| formula | symmetry | system | functional | remark | interstitial nickel binding energy [eV] |
|---|---|---|---|---|---|
| Cs2Sr3Cl8 | C2/m | interstitial Ni | r²SCAN+rVV10 | for that concentration alone | -2.86 |